Within LDA, the diamond C(111) surface with 2/3 ML H and 1/3 ML OH at a strain of +1% (remark: counted from the hydrogen-terminated face) is found to have a Δ(surface stress) of -0.148 N/m.

⅔ CF3 + ⅓ As on Ge(111) was studied in PBEsol (remark: counted from the hydrogen-terminated face), where its Δ(surface stress) equals 0.430 N/m.

F/NH2/OLi-terminated diamond (111) (1:1:1, ε = +3%) was studied in PBEsol (remark: counted from the hydrogen-terminated face), where its Δ(surface stress) equals -7.77 N/m.

Si(111) terminated with 2/3 CH3 and 1/3 I under −3% strain was studied in PBEsol (remark: counted from the hydrogen-terminated face), where its Δ(surface stress) equals -0.811 N/m.

diamond C(111) (θ_F = ⅔ ML, θ_H = ⅓ ML) under an applied strain of −2% was studied in LDA (remark: counted from the hydrogen-terminated face), where its Δ(surface stress) equals -0.946 N/m.